Crystal; Symmetry; Method; Result
EuIr4In2Ge4; I-42m; r2SCAN; "centroid of the phonon DOS 148 cm^-1; Debye temperature ΘD based on the mean phonon frequency ⟨ω⟩ 284 K; width of the widest forbidden frequency range between phonon bands 76 cm^-1; vibrational zero-point energy 27.6 meV/atom; heat capacity per unit mass at constant volume and 298 K 0.181 kJ/(kg K)"
Tl2AgI3; R-3; r2SCAN+rVV10; "mean vibrational wavenumber of the Tl sublattice 38 cm^-1; mean vibrational wavenumber of the Ag sublattice 60 cm^-1; mean vibrational wavenumber of the I sublattice 69 cm^-1"
KLi6IrO6; R-3m; r2SCAN; "mean vibrational wavenumber of the K sublattice 126 cm^-1; mean vibrational wavenumber of the Li sublattice 468 cm^-1; mean vibrational wavenumber of the Ir sublattice 188 cm^-1; mean vibrational wavenumber of the O sublattice 421 cm^-1"
Mg2TeSe; I-42d; r2SCAN+rVV10; "mean vibrational wavenumber of the Mg sublattice 238 cm^-1; mean vibrational wavenumber of the Te sublattice 96 cm^-1; mean vibrational wavenumber of the Se sublattice 132 cm^-1"